Computed values

With r2SCAN, we obtain for Ca2MgSnN (space group P4/mmm) an energy above the convex hull of 81 meV/atom, an atomization energy per atom of 3.60 eV per atom, an electronic density of states at the Fermi level N(E_F) of 0.34 per eV per atom, a γ_band of 4.05 mJ/(mol K²), a crystal density of 3.73 g/cm3 and an E_form (SOC) of -0.822 eV per atom.
Calculations on CaMg2F6 (space group No. 12) with r2SCAN yield a S_vib(50 K) of 11.7 J/(mol K), a S_vib(100 K) of 47.7 J/(mol K), a S_vib(200 K) of 128.7 J/(mol K), a S_vib(298 K) of 196.2 J/(mol K), a S_vib(600 K) of 337.5 J/(mol K) and a S_vib(1000 K) of 449.1 J/(mol K).